K2Sn2Si2O7 (No. 164) | DFT-HSE06 | computed least direct gap 4.09 eV | computed band gap with spin-orbit coupling 3.25 eV | computed least direct gap with spin-orbit coupling 3.98 eV
silver thioarsenate (No. 31), n-type carriers | HSE06 + spin-orbit coupling | Seebeck coefficient at 600 K (doping 1e+18 per cm³) -389 μV/K | Seebeck coefficient at 600 K (doping 1e+19 per cm³) -201 μV/K | Seebeck coefficient at 600 K (doping 1e+20 per cm³) -69 μV/K
RuPtO4 (ruthenium platinum oxide) (No. 65), under 6 GPa pressure | DFT-r2SCAN | longest distance from Ru to its first shell of neighbours 1.968 Å | change in volume -2.120 %
Cs2Np2SnSe6 (C2/m) | r²SCAN+rVV10 | distance to the next valence band of its spin 0.00 eV
YbPo (No. 225) | DFT-r2SCAN | bulk modulus 37 GPa
GdTixAl1−xO3 (x = 0.25) (No. 62), random solid solution | r²SCAN+U | mean nearest neighbour distances (Ti–O) 2.02 Å | mean nearest neighbour distances (Al–O) 1.92 Å
HfS2 (R-3m), Cl on S's site | DFT-HSE06 | transition level above valence band (+1/0) 1.76 eV | transition level below conduction band (+1/0) 0.02 eV
SrIn2As2 (R-3m) | DFT-PBEsol | formation energy -0.61 eV/atom
TlCeMo2O8 (thallium cerium molybdenum oxide) (No. 164) | r²SCAN+U shifted to the HSE06 gap | onset of direct absorption at 1 per μm 5.87 eV | computed onset above band gap 2.89 eV | onset of direct absorption at 10 per μm 6.24 eV | direct absorption at 589 nm 0.00 per μm | efficiency of an ideal solar cell 0.5 μm thick by direct absorption 0.8 %
Pd3S8 (R-3) | DFT-r2SCAN | unscreened plasma energy of free electrons 3.64 eV | least unscreened plasma energy over polarisations 3.58 eV | lowest plasmon 21.16 eV | plasmonic quality −ε1/ε2 at 633 nm 0.66 | sunlight absorbed by an opaque piece 48 % | daylight through a 10 nm film 63 %
CsIrS2 (cesium iridium sulfide) (No. 166) | r²SCAN shifted to the HSE06 gap | computed onset above band gap 0.25 eV | onset of direct absorption at 10 per μm 2.91 eV | direct absorption at 589 nm 0.00 per μm | efficiency of an ideal solar cell 0.5 μm thick by direct absorption 10.9 %
Ta2PdSe6 (tantalum palladium selenide) (No. 12), Bi at the Se position (site 2 of 3), 1 in every 18 substituted | rVV10 | density of states within about 0.4 eV of the Fermi level 0.311 states/eV per atom
1T-VS2 (P-3m1) | r²SCAN+rVV10 | barrier to sliding 3.08 meV/Å² | barrier to sliding, at the harder gap if there are two 3.08 meV/Å²
Sc3ZrRh4 (R-3m) | DFT-r2SCAN | mean Bader charge (Sc) 1.58 e | mean Bader charge (Zr) 1.63 e | mean Bader charge (Rh) -1.59 e
La5Pb3Se (P63/mcm) | DFT-r2SCAN | log moment slope with log volume 0.20 | hydrostatic bulk modulus 52.0 GPa
La6MnGe2S14 (P3) | r²SCAN and PBEsol+U | largest shear thickness coupling k2 4.2 % | largest clamped film e31f 0.73 C/m² | largest harvesting figure 3.0 GPa
LaAl3Si2 (P6/mmm) | DFT-r2SCAN | plasma frequency 6.05 eV | rms Fermi velocity 7.48 ×10⁵ m/s | resistivity times mean free path 11.0 ×10⁻¹⁶ Ω m² | lowest plasma frequency 5.05 eV | highest plasma frequency 7.67 eV | resistivity times mean free path along best axis 7.47 ×10⁻¹⁶ Ω m²
Ba5LaTe6 (C2/m) | r²SCAN+rVV10 | nearest neighbours (La–Te) 3.30 Å | nearest neighbours (Ba–Te) 3.45 Å
YTiNbO6 (yttrium titanium niobium oxide) (No. 14) | DFT-HSE06 | computed least direct gap 5.05 eV | density 5.15 g/cm³ | energy above competing phases 11 meV/atom
FeNbSe3 (iron niobium selenide) (No. 11) | r²SCAN+rVV10 | states at the Fermi level 0.15 per eV per atom
Sc6TeO12 (No. 148), Sc self-interstitial | r²SCAN with HSE06 band edges (remark: further charges may be stable) | transition level above valence band (+3/+1) 3.39 eV | transition level below conduction band (+3/+1) 2.01 eV
Ba2Ag2Bi2SeS5 (No. 6) | DFT-PBEsol | formation energy -0.93 eV/atom
C6H10F6N2Si (No. 13) | r²SCAN+rVV10 | electrons per atom (filled shells, N 2p) 3.9 | band centre from the valence band top (filled shells, N 2p) -7.21 eV | electrons per atom (filled shells, H 1s) 0.5 | band centre from the valence band top (filled shells, H 1s) -6.15 eV | electrons per atom (filled shells, Si 3p) 0.6 | band centre from the valence band top (filled shells, Si 3p) -5.47 eV
rhombohedral Bi (R-3m), dilute Nb solute | r²SCAN+rVV10 (remark: it replaces Bi) | heat of solution from its element 2.42 eV | heat of solution at saturation 2.54 eV | change of volume -20.2 Å³ per solute atom | solute moment 0.9 μB